DFT results

formula & space group & case & method & result \\
\hline
MgCdSeS & Pmm2, No. 25 & biaxially strained by -0.75% in the (001) plane & HSE03 & theoretical minimum direct energy gap 1.792 eV; total energy per atom referenced to zero strain 1.015 meV per atom; average of the two in-plane principal stresses (tension taken as positive) -1.067 GPa \\
pyrite-type SiN$_{2}$ & - & - & r2SCAN & Si 3p orbital occupancy per atom 1.2; occupied Si 3p band centre relative to the VBM -5.22 eV; N 2p orbital occupancy per atom 3.9; occupied N 2p band centre relative to the VBM -4.62 eV \\